Simulation summary

Sr6N3HCl2 in P-3m1, no. 164 | r²SCAN + SOC | valence-band spin splitting: 0.00 meV | spin-splitting parameter α of the valence band: 0.00 eV Å | CB spin splitting: 0.00 meV | coefficient α of the linear-in-k spin splitting in the conduction band: 0.00 eV Å
CsNaMgO2 in C2/c, no. 15 | r²SCAN + SOC | valence-band spin splitting: 0.00 meV | spin-splitting parameter α of the valence band: 0.00 eV Å | CB spin splitting: 0.00 meV | coefficient α of the linear-in-k spin splitting in the conduction band: 0.00 eV Å
SrSiF in R-3m, no. 166 | r²SCAN + SOC | valence-band spin splitting: 0.00 meV | spin-splitting parameter α of the valence band: 0.00 eV Å | CB spin splitting: 0.00 meV | coefficient α of the linear-in-k spin splitting in the conduction band: 0.00 eV Å
BaCa3Br8 in R-3m | r²SCAN + SOC | valence-band spin splitting: 0.00 meV | spin-splitting parameter α of the valence band: 0.00 eV Å | CB spin splitting: 0.00 meV | coefficient α of the linear-in-k spin splitting in the conduction band: 0.00 eV Å
Hf2ON2 in C2 | r²SCAN + SOC | valence-band spin splitting: 38 meV | CB spin splitting: 34 meV
KBBr4 in Pmn21, no. 31 | r²SCAN + SOC | valence-band spin splitting: 10 meV | spin-splitting parameter α of the valence band: 0.12 eV Å | CB spin splitting: 0.00 meV
Y3BO6 in Cmc21, no. 36 | r²SCAN + SOC | valence-band spin splitting: 0.00 meV | CB spin splitting: 0.00 meV
Na2Nb4O11 in Cc, no. 9 | r²SCAN + SOC | valence-band spin splitting: 0.00 meV | spin-splitting parameter α of the valence band: 0.08 eV Å | CB spin splitting: 0.00 meV | coefficient α of the linear-in-k spin splitting in the conduction band: 0.07 eV Å